First-principles data

* Cs2Te2 in #55, vacant cesium site: r²SCAN+rVV10 with HSE06 band edges (remark: further charges may be stable) ZPL (e⁻ capture at q = 0) 1.38 eV, reorganisation energy λ for electron capture by a centre of charge 0 0.29 eV, mean phonon energy E_ph for capture of an electron by the 0 charge state 14 meV, HR factor S, lower limit (e⁻ capture, charge state 0) 20.6, classical barrier for nonradiative electron capture in the 0 charge state 1.04 eV, luminescence peak if a centre of charge 0 captures an electron radiatively 1.09 eV
* ScNb4Mn5 in #123: DFT (r2SCAN) magnetization M 0.52 μB/atom